Calculated properties

When Sr2CdIn3 (Cm, #8) is calculated with r²SCAN+SOC, the cell volume V (Z = 2) is 353.5 Å³.
When Hf2SnSe5 (Pmmn) is calculated with r²SCAN+rVV10, the cell volume V (Z = 2) is 477.9 Å³.
We ran r2SCAN on LiZr2TaC2S2 (R-3m, #166) and found that its cell volume V (hexagonal axes, Z = 3) is 345.4 Å³.
We ran PET-OMAD-S+D3(BJ) (machine-learned potential) on Zr3TiSe8 (Pmm2, #25) and found that its cell volume V is 271.8 Å³ and its number of formula units Z is 1.
When Hf3NbCN3 (Amm2, #38) is calculated with TM, the cell volume V (Z = 2) is 183.4 Å³ and the volume per atom is 11.47 Å³.
We ran r2SCAN on NaGeP (P63mc) and found that its cell volume V (Z = 2) is 129.5 Å³.
When Pb2SeS (P-4m2, #115) is calculated with SCAN+rVV10, the cell volume V is 148.3 Å³ and the number of formula units Z is 1.
We ran PET-MAD-S 1.6 (machine-learned potential) on Al2Sn2Se3S (Fmm2, #42) and found that its cell volume V is 828.9 Å³ and its number of formula units Z is 4.
When Au2GaAl3 (Pmmm, #47) is calculated with PET-OMAD-S (machine-learned potential), the cell volume V is 112.2 Å³ and the number of formula units Z is 1.
We ran PBE on HgNbS2 (P-6m2, #187) and found that its cell volume V is 91.76 Å³, its number of formula units Z is 1 and its volume per atom is 22.94 Å³.
When CuGa4 (Im-3m, #229) is calculated with r2SCAN, the cell volume V (Z = 2) is 179.6 Å³.
When TlPO2F2 (I41, #80) is calculated with r2SCAN, the cell volume V is 415.2 Å³, the number of formula units Z is 4 and the volume per atom is 17.30 Å³.
We ran HSE06 on B4PNSb2 (R3m, #160) and found that its cell volume V (hexagonal axes, 24 atoms) is 321.4 Å³.
When LaSc4S6 (Cmcm, #63) is calculated with r2SCAN, the cell volume V (Z = 4) is 874.3 Å³.
We ran r2SCAN on SrAgGe2 (Cmcm, #63) and found that its cell volume V is 368.0 Å³ and its number of formula units Z is 4.
We ran r²SCAN+rVV10 on GaAlAsP (P3m1, #156) and found that its cell volume V is 85.72 Å³ and its number of formula units Z is 1.
When AlBP2 (P-4m2, #115) is calculated with WC, the cell volume V (4 atoms) is 62.91 Å³ and the volume per atom is 15.73 Å³.
We ran PBE on rock-salt ZnO (Fm-3m) and found that its cell volume V (Z = 4) is 81.65 Å³.
We ran BEEF-vdW on Cu2VGaO4 (P-6m2) and found that its cell volume V (Z = 2) is 184.5 Å³ and its volume per atom is 11.53 Å³.
We ran r²SCAN+rVV10 on Na3Bi4O4Cl7 (I4/mmm, #139) and found that its cell volume V (Z = 2) is 720.4 Å³.
We ran r2SCAN on K2HgZnH4 (I-42m) and found that its cell volume V (16 atoms) is 318.1 Å³.
When InAl(BO3)2 (R-3) is calculated with r2SCAN, the cell volume V (hexagonal axes) is 273.9 Å³ and the number of formula units Z is 3.
When K3BiTe3 (P213, #198) is calculated with r2SCAN, the cell volume V (28 atoms) is 1137 Å³.
When La2ZnCd (Pmm2) is calculated with r²SCAN+rVV10, the cell volume V is 107.4 Å³, the number of formula units Z is 1 and the volume per atom is 26.84 Å³.